* Ba2SrPd4Bi3 in P-4m2, #115: r2SCAN+rVV10 reflectance (450 nm) 45 %, reflectance (550 nm) 39 %, reflectance (633 nm) 42 %, reflectance (650 nm) 43 %
* YRh2GaGe in I4mm: DFT-r2SCAN reflectance (450 nm) 44 %, reflectance (550 nm) 51 %, reflectance (633 nm) 58 %, reflectance (650 nm) 57 %